DFT results

When AgMg2F5 (space group Cmcm, No. 63) (-2% biaxial strain in the (001) plane) is calculated with SevenNet-l3i5 (machine-learned potential), the total energy per atom referenced to zero strain is 3.820 meV per atom and the mean in-plane stress σ∥ (positive = tensile) is -2.379 GPa.